Within HSE06, C$_{12}$H$_{11}$N$_3$OS in No. 2 is found to have a calculated minimum direct band gap of 3.20 eV and a calculated band gap including spin-orbit coupling of 3.20 eV.
Within r²SCAN, F1 K5 La4 O16 Si4 in No. 82 (temperature: 300 K) is found to have a frequency ω at which the normalized cumulative κ$_L$ of 100 nm grains reaches 50% of 53 cm^-1 and a frequency ω at which the normalized cumulative κ$_L$ of 100 nm grains reaches 90% of 193 cm^-1.
Ag1 Al1 In2 in No. 38 was studied in PET-OMat-S (machine-learned potential), where its bulk modulus B$_0$ equals 47 GPa.
Within r²SCAN, B1 K2 N2 Rb1 in No. 139 is found to have an electron band mass of 0.43 mₑ.
Mn1 Se4 V2 in No. 12 (temperature: 600 K) was studied in r²SCAN, where its a-axis lattice thermal conductivity of a single 100 nm grain equals 1.3 W/mK, its b-axis κ$_{ph}$ within one 100 nm crystallite equals 2.3 W/mK and its lattice thermal conductivity κ$_L$ of an individual 100 nm crystallite along the c axis equals 1.8 W/mK.
Within r²SCAN+rVV10, C$_{11}$H$_{10}$AgF$_3$N$_6$O$_3$S in No. 2 is found to have a number of electrons in occupied 2p states per F atom of 5.1 and a normalized first moment of the occupied F 2p projected density of states about the VBM of -6.57 eV.
Within r²SCAN+U, CaFeGe2O6 in C2/c is found to have a modulus of rigidity of 42 GPa and an E-modulus of 111 GPa.
Within r²SCAN, Ca3 O8 Ta2 in No. 88 is found to have a max. phonon frequency of 840 cm^-1, a phonon band centre of 347 cm^-1, a Debye temperature θ$_D$ from the average phonon frequency of 665 K, a largest phonon band gap of 38 cm^-1, a zero-point energy correction of 64.5 meV atom⁻¹ and a specific heat c$_v$ at 298 K of 0.412 J/(g K).